DFT results

According to r2SCAN+rVV10, cubic CoSi2 (111) deposited on fluorite-type NiSi2 (111) has an interface separation energy of 3.47 J m-2, a minimum atom–atom distance between film and substrate of 2.23 Å and a contact potential difference of 0.541 eV. According to r2SCAN+rVV10, zinc-blende ZnTe (110) deposited on rhombohedral GeTe (11-20) has an interface separation energy of 0.67 J m-2, a minimum atom–atom distance between film and substrate of 2.68 Å and an interface dipole barrier of -0.01 eV. At the r2SCAN+rVV10 level, P63/m Ba4Ta2O9(10-12) on P42/mnm TiO2(110) shows an interface separation energy of 0.965 J m-2, a minimum atom–atom distance between film and substrate of 1.84 Å and an interface dipole barrier of -1.89 eV. According to r2SCAN+rVV10, cubic CdSe (110) deposited on post-perovskite CaPtO3 (110) has an interface separation energy of 1.08 J m-2, a minimum atom–atom distance between film and substrate of 2.12 Å and an interface dipole barrier of -0.51 eV. At the r2SCAN+rVV10 level, rock-salt MgO (100) deposited on hexagonal GaS (0001) shows an interface separation energy of 0.372 J m-2, a minimum atom–atom distance between film and substrate of 2.93 Å and an interface dipole barrier of 0.0320 eV. According to r2SCAN+rVV10, cubic PbSe (100) deposited on cubic Sc2O3 (100) has an interface separation energy of 1.07 J m-2, a minimum atom–atom distance between film and substrate of 2.27 Å and an interface dipole barrier of 1.39 eV. At the r2SCAN+rVV10 level, hexagonal Zr5Al3C (0001) deposited on hexagonal Mg (0001) shows an interface separation energy of 2.24 J m-2, a minimum atom–atom distance between film and substrate of 2.86 Å and a contact potential difference of 0.351 eV. According to r2SCAN+rVV10, P-3m1 ZrTe2(0001) on Pnma Tl2BeF4(100) (remark: this method failed a lab check: work of separation) has an interface separation energy of 0.207 J m-2. At the r2SCAN+rVV10 level, R-3m GeSb2Te4(0001) on I4/mcm SrS2(100) shows an interface separation energy of 0.407 J m-2, a minimum atom–atom distance between film and substrate of 3.31 Å and an interface dipole barrier of 0.104 eV. According to r2SCAN+rVV10, cubic K2SiF6 (110) deposited on cubic MgAl2O4 (110) has an interface separation energy of 0.701 J m-2, a minimum atom–atom distance between film and substrate of 1.90 Å and an interface dipole barrier of -1.26 eV. According to r2SCAN+rVV10, tetragonal TiGa3 (001) deposited on tetragonal CdZnTe2 (100) [zincblende (110)] (remark: this method failed a lab check: work of separation) has an interface separation energy of 1.11 J m-2. According to r2SCAN+rVV10, P-3m1 TiTe2(0001) on P-3m1 Sb2Te(0001) has an interface separation energy of 0.30 J m-2, a minimum atom–atom distance between film and substrate of 3.53 Å and a contact potential difference of 0.63 eV.